Calculations on BiCoGaO4(O2) [Pnma] with r²SCAN+U+rVV10 (remark: the magnetic order is undecided) yield a net moment of 1.00 μB/formula unit.
Calculations on CaFeOSe [P21] with DFT (r2SCAN) yield a total magnetic moment per formula unit of 0.00 μB.
Calculations on L12 Ni₃Fe [Pm-3m] with DFT (r2SCAN) yield a total magnetic moment of 5.25 μB/formula unit.
Calculations on Na2Y2B2TeO10 [P21/c] with DFT (r2SCAN) yield a total magnetic moment per formula unit of 0.00 Bohr magnetons.
Calculations on monoclinic Ba₂CuMo₂F₁₄ [C2/c] with r²SCAN+U yield a magnetic moment of 3.00 μB per formula unit.
With DFT (r2SCAN), we obtain for Pd8Si [Cmcm] a total spin moment of 0.00 μB per formula unit.
With r²SCAN+D3, we obtain for Cu2AuTaTe4 [P-42m] a magnetic moment of 0.00 μB per formula unit.
With DFT (r2SCAN), we obtain for LiMn2F5 [I-42m] a total magnetic moment of 0.00 μB per formula unit.